Simulation summary

When BaLaAlO₄ in P2₁2₁2₁, no. 19 (T = 600 K) is calculated with DFT (r2SCAN), the a-axis phonon thermal conductivity κ_ph is 1.4 W/(m·K), the b-axis lattice thermal conductivity is 1.4 W/(m·K) and the c-axis phonon thermal conductivity k_ph is 1.4 W/(m·K). We ran r2SCAN+U on InSnMoO₆ in P4₂nm, no. 102 (T = 600 K) and found that its lattice thermal conductivity is 7.6 W/(m·K), its isotope-pure lattice thermal conductivity (LTC) is 7.7 W/(m·K), its lattice thermal conductivity κ_L for 100 nm grains is 5.5 W/(m·K), its thermal diffusivity due to phonons is 2.4 mm²/s, its isochoric heat capacity per unit volume is 3.17 MJ/(m³ K) and its heat-capacity-weighted relative anharmonic linewidth (% of phonon frequency) is 3.3. When MgB₇ (magnesium heptaboride) in Imma, no. 74 (T = 600 K) is calculated with DFT (r2SCAN), the lattice thermal conductivity is 5.8 W/(m·K), the isotope-pure lattice thermal conductivity (LTC) is 6.3 W/(m·K), the lattice thermal conductivity κ_L for 100 nm grains is 5.3 W/(m·K), the thermal diffusivity due to phonons is 1.4 mm²/s, the isochoric heat capacity per unit volume is 4.27 MJ/(m³ K) and the heat-capacity-weighted relative anharmonic linewidth (% of phonon frequency) is 1.6. We ran DFT (r2SCAN) on Ca₇CuPt₂O₁₂ in C2, no. 5 (T = 600 K) and found that its lattice thermal conductivity is 1.8 W/(m·K), its isotope-pure lattice thermal conductivity (LTC) is 1.8 W/(m·K), its lattice thermal conductivity κ_L for 100 nm grains is 1.7 W/(m·K), its thermal diffusivity due to phonons is 0.58 mm²/s, its isochoric heat capacity per unit volume is 3.11 MJ/(m³ K) and its heat-capacity-weighted relative anharmonic linewidth (% of phonon frequency) is 5.9.